Computed values

## Tl2Cu2MnS4 (No. 12)
r2SCAN results
magnitude of the Mn spin magnetic moment with spin-orbit coupling: 3.72 μB
total spin magnetization with SOC: 3.63 μB per formula unit

## Li2Cu2NpTe4 (No. 12)
r2SCAN+rVV10 results
magnitude of the Np spin magnetic moment with spin-orbit coupling: 3.38 μB
total spin magnetization with SOC: 3.18 μB per formula unit

## Ti2VIr (P4/mmm)
r2SCAN results
magnitude of the V spin magnetic moment with spin-orbit coupling: 1.49 μB

## HfTi6Sn4 (No. 166)
r2SCAN results
magnitude of the Ti spin magnetic moment with spin-orbit coupling: 0.68 μB